r2SCAN+rVV10 run on Cs2CeS2Br2 (I4/mmm) finished: effective mass of electrons in the (001) plane = 45 mₑ
r2SCAN meta-GGA run on tetragonal SrZrN2 (P4/nmm) finished: energy above hull (E_hull) = 0.0 meV per atom, cohesive energy of the solid = 5.83 eV/atom, mass density = 5.05 g/cc
r2SCAN+rVV10 with HSE06 band edges run on C2/c SrSiO3(11-1) with a P63mc InN(10-10) overlayer finished: valence band offset ΔEv (positive if lower in SrSiO3) = 2.62 eV, conduction band offset ΔEc (positive if lower in SrSiO3) = -3.16 eV
r2SCAN+rVV10 run on Ba5Sb3F (I4/mcm) finished: electron effective mass = 0.39 mₑ
rMS-RPBEl run on rhombohedral ordered CuS0.4Se0.2Te0.4 (R3m) (remark: doubtful: it includes the strain energy of another functional's geometry) finished: E_form = 0.0 eV/atom
TM run on cubic PtBiSb (P213) finished: density of states within about 0.4 eV of the Fermi energy = 0.280 states/eV per atom
r2SCAN meta-GGA run on Tl on GaAs(110) finished: interface energy per unit area = 0.692 J m-2
r2SCAN+rVV10 shifted to the HSE06 gap run on tetragonal CeYO2Br2 (P4mm) finished: n(0) = 1.91, high-frequency dielectric constant = 3.64, index of refraction n for 589 nm light = 1.93, long-wavelength Δn = 0.067, Δn at 589 nm = 0.071, Abbe number (νd) = 52